Computed values

formula	symmetry	system	theory	result
AgBa$_2$Si$_3$	No. 70	Ga$_{\mathrm{Si}}$ center, Wyckoff site 32h, x = 0.11, y = 0.3, z = 0.88, growth conditions giving the lowest defect formation energy	r²SCAN with HSE06 band edges	formation energy (E$_F$ = E$_g$/2) 0.38 eV
P4$_2$/mnm TiO$_2$ (110) with a Pnma TiSi (001) overlayer	-	-	r²SCAN+rVV10	minimum interfacial distance 1.87 Å; potential step due to the interface dipole -1.12 eV